First-principles data

With r2SCAN meta-GGA, we obtain for GaPSeS$_3$ [P1] (remark: signs depend on the cell's orientation) a piezoelectric stress coefficient e$_{21}$ of 0.03 C m⁻², a piezoelectric stress coefficient e$_{22}$ of 0.05 C m⁻², a piezoelectric stress coefficient e$_{23}$ of 0.02 C m⁻², a piezoelectric stress coefficient e$_{24}$ of 0.02 C m⁻², a piezoelectric stress coefficient e$_{25}$ of 0.04 C m⁻² and a piezoelectric stress coefficient e$_{26}$ of 0.02 C m⁻².

Calculations on BaCa$_3$Mg$_8$ [R3m] with r2SCAN meta-GGA yield a Fermi-level DOS projected onto Ba 5d orbitals (per eV per Ba atom) of 1.50 and a Fermi-level DOS projected onto Ca 3d orbitals (per eV per Ca atom) of 0.85.

Calculations on Na$_2$PtAl$_3$O$_6$ [R$\bar{3}$m] with r2SCAN meta-GGA yield a K$_0$ of 172 GPa.

With r2SCAN meta-GGA, we obtain for ScTiC$_2$ [P6$_3$/mmc] a C11 of 391 GPa, a C12 of 133 GPa, a C13 of 85.3 GPa, a C33 of 378 GPa and a C44 of 150 GPa.